DFT results

Calculations on BaAuSn2 (space group No. 63) with DFT (r2SCAN) yield an energy above hull of 85 meV/atom, a cohesive energy of 3.59 eV/atom, a states at Fermi level of 0.30 per eV per atom, an unenhanced Sommerfeld coefficient of 2.88 mJ/(mol K²), a density of 8.16 g/cm³ and a formation energy with spin-orbit coupling of -0.600 eV/atom. Calculations on the (001) surface of V2Pt (space group Fmmm) (5.9 Å film) with PBEsol+DMFT yield an electronic heat capacity coefficient γ of 20.283 mJ/(mol K²). With r2SCAN+rVV10, we obtain for GaS (space group No. 166) an isochoric heat capacity (50 K) of 11.0 J/(mol K), an isochoric heat capacity (100 K) of 24.6 J/(mol K), an isochoric heat capacity (200 K) of 39.4 J/(mol K), an isochoric heat capacity (298 K) of 44.6 J/(mol K), an isochoric heat capacity (600 K) of 48.4 J/(mol K) and an isochoric heat capacity (1000 K) of 49.4 J/(mol K). As measured, GaS (P63/mmc) has a heat capacity of 10.998 cal/(mol K) (298 K). With DFT (r2SCAN), we obtain for Sc3Mg2Ag (space group No. 123) an energy above hull of 6 meV/atom, a cohesive energy of 3.18 eV/atom, a states at Fermi level of 0.73 per eV per atom, an unenhanced Sommerfeld coefficient of 10.26 mJ/(mol K²) and a density of 3.65 g/cm³. With DFT (r2SCAN), we obtain for Ba2Cu2ZrS5 (space group No. 12) a vibrational entropy (50 K) of 43 J/(mol K), a vibrational entropy (100 K) of 123 J/(mol K), a vibrational entropy (200 K) of 253 J/(mol K), a vibrational entropy (298 K) of 343 J/(mol K), a vibrational entropy (600 K) of 511 J/(mol K) and a vibrational entropy (1000 K) of 637 J/(mol K). Calculations on Ni7Pt2 (space group P-62m) with PBEsol+DMFT yield an electronic heat capacity coefficient γ of 122.94 mJ/(mol K²). With DFT (r2SCAN), we obtain for Ba6Ag3Ge5 (space group No. 8) an energy above hull of 27 meV/atom, a cohesive energy of 3.43 eV/atom, a states at Fermi level of 0.29 per eV per atom, an unenhanced Sommerfeld coefficient of 9.5 mJ/(mol K²) and a density of 5.82 g/cm³. Calculations on Mg2CrRh9 (space group No. 123) with DFT (r2SCAN) yield an energy above hull of 42 meV/atom, a cohesive energy of 4.84 eV/atom, a states at Fermi level of 0.91 per eV per atom, an unenhanced Sommerfeld coefficient of 25.7 mJ/(mol K²) and a density of 10.17 g/cm³. Calculations on Y2Cr2CSi2 (space group No. 12) with PBEsol+DMFT yield an electronic heat capacity coefficient γ of 8.834 mJ/(mol K²). Calculations on Ti2NiPtGe2 (space group No. 115) with DFT (r2SCAN) yield a mean linear thermal expansion coefficient at 300 K of 7.464 10⁻⁶/K, a mean Grüneisen parameter at 300 K of 1.552, a heat capacity at constant pressure at 300 K of 138.54 J/(mol K) and an entropy at 298.15 K of 168.24 J/(mol K). Calculations on TaW (space group No. 227) with DFT (r2SCAN) yield a lowest optical phonon at the zone centre (negative if imaginary) of 164.5 cm⁻¹, a mean linear thermal expansion coefficient at 300 K of 5.292 10⁻⁶/K, a mean Grüneisen parameter at 300 K of 1.714, a heat capacity at constant pressure at 300 K of 49.10 J/(mol K) and an entropy at 298.15 K of 70.30 J/(mol K). Calculations on La3Ni2IrZn3 (space group No. 174) with PBEsol+DMFT yield an electronic heat capacity coefficient γ of 14.634 mJ/(mol K²). With DFT (r2SCAN), we obtain for amorphous Ni0.56Ir0.28P0.16 (remark: a learned potential made the glass) a states at Fermi level of 1 per eV per atom and a bare Sommerfeld coefficient of 2.9 ×10⁻⁴ k_B/K per atom. Calculations on AgAlSe2 (space group P42/m) with r2SCAN+rVV10 yield a vibrational entropy (50 K) of 36.8 J/(mol K), a vibrational entropy (100 K) of 72.8 J/(mol K), a vibrational entropy (200 K) of 125.2 J/(mol K), a vibrational entropy (298 K) of 160.4 J/(mol K), a vibrational entropy (600 K) of 227.2 J/(mol K) and a vibrational entropy (1000 K) of 277.6 J/(mol K). Calculations on Ti13Sn3 (space group No. 38) with DFT (r2SCAN) yield an energy above hull of 32 meV/atom, a cohesive energy of 4.64 eV/atom, a states at Fermi level of 0.67 per eV per atom, an unenhanced Sommerfeld coefficient of 25.3 mJ/(mol K²), a density of 5.68 g/cm³ and a formation energy with spin-orbit coupling of -0.226 eV/atom. Calculations on Sc3PtGaAl2Ge2 (space group No. 38) with DFT (r2SCAN) yield an energy above hull of 5 meV/atom, a cohesive energy of 4.87 eV/atom, a states at Fermi level of 0.46 per eV per atom, an unenhanced Sommerfeld coefficient of 9.72 mJ/(mol K²), a density of 6.33 g/cm³ and a formation energy with spin-orbit coupling of -0.915 eV/atom.